Calculated properties

| Compound | Space group | Method | Remark | Result |
|---|---|---|---|---|
| Ca3Al2Sn3 | Pnma | DFT-r2SCAN | - | volume of the unit cell 860.2 Å³; number of formula units Z 4 |
| tetragonal YSc₂Au₃ | P4/mmm, #123 | PET-OMAD-S (machine-learned potential) | - | volume of the unit cell 119.6 Å³; number of atoms in the cell 6 |
| monoclinic HgScOSe | C2/m, #12 | MACE-MPA-0 (machine-learned potential) | doubtful: it relaxed to a cell whose proportions differ from the given one's by over 8% | volume of the unit cell 327.5 Å³; number of atoms in the cell 16 |
| trigonal NiAuBi₂ | P3̄m1, #164 | r²SCAN+rVV10 | - | volume of the unit cell 88.32 Å³; number of formula units Z 1 |
| tetragonal CuBiSb | I4mm, #107 | r²SCAN+D3(BJ) | - | volume of the unit cell (6 atoms) 141.1 Å³ |
| orthorhombic NiAgCu₃ | Imm2, #44 | EAM (force field) | - | volume of the unit cell (10 atoms) 131.8 Å³ |
| VNbO4 | Cmm2 | DFT-PBEsol | - | volume of the unit cell (12 atoms) 129.2 Å³ |
| orthorhombic SiGeC₂ | Pmn2₁, #31 | r²SCAN+D3(BJ) | - | volume of the unit cell 92.60 Å³; number of formula units Z 2; volume per atom 11.58 Å³ |
| PbGe5 | P21 | SevenNet-l3i5 (machine-learned potential) | - | volume of the unit cell 288.7 Å³; number of formula units Z 2 |
| rhombohedral NbSTe | R3m, #160 | PET-OMAD-S (machine-learned potential) | - | volume of the unit cell (hexagonal axes, Z = 3) 195.1 Å³; volume per atom 21.68 Å³ |
| HfRuSb | F-43m | DFT-r2SCAN | - | volume of the unit cell 248.1 Å³; number of formula units Z 4 |
| orthorhombic NbW₂MoSe₈ | Pmm2, #25 | GFN1-xTB (tight binding) | - | volume of the unit cell 224.1 Å³; number of formula units Z 1 |
| orthorhombic BeCu₂ZrS₄ | Fmm2, #42 | DFT-r2SCAN | - | volume of the unit cell 587.2 Å³; number of formula units Z 4 |
| monoclinic PbBiSbTe₄ | P2₁/m, #11 | rev-vdW-DF2 | - | volume of the unit cell (Z = 2) 476.4 Å³; volume per atom 34.03 Å³ |
| Y3NiZn2Al3 | P-62m | DFT-r2SCAN | - | volume of the unit cell 175.5 Å³; number of atoms in the cell 9 |
| orthorhombic MoAu₂ | Cmcm, #63 | DFT-r2SCAN | - | volume of the unit cell (Z = 4) 200.8 Å³ |
| orthorhombic V₄CrMo₃ | Fmmm, #69 | HISS | - | volume of the unit cell (Z = 4) 436.3 Å³ |
| hexagonal LiO | P6₃/mmc, #194 | rev-vdW-DF2 | - | volume of the unit cell (8 atoms) 65.55 Å³; volume per atom 8.194 Å³ |
| orthorhombic Mg₁₅GeSe₈S₈ | Fmm2, #42 | r²SCANh | - | volume of the unit cell 3150 Å³; number of formula units Z 4; volume per atom 24.61 Å³ |
| orthorhombic Al₄NP₂As | Pmm2, #25 | DFT-r2SCAN | - | volume of the unit cell 143.3 Å³; number of formula units Z 1 |
| orthorhombic Sc₁₁Fe₄In₉ | Cmmm, #65 | DFT-r2SCAN | - | volume of the unit cell 978.2 Å³; number of atoms in the cell 48; volume per atom 20.38 Å³ |
| rhombohedral CuAlTe₂ | R3m, #160 | DFT-r2SCAN | - | volume of the unit cell (hexagonal axes, Z = 3) 330.4 Å³; volume per atom 27.53 Å³ |
| trigonal Hf₂ZrC₃ | P3̄m1, #164 | PET-OMAD-S (machine-learned potential) | - | volume of the unit cell (Z = 1) 74.43 Å³; volume per atom 12.41 Å³ |
| Rb2LaBiTe3S | Pm | PET-OMAD-S (machine-learned potential) | - | volume of the unit cell (8 atoms) 291.4 Å³; volume per atom 36.43 Å³ |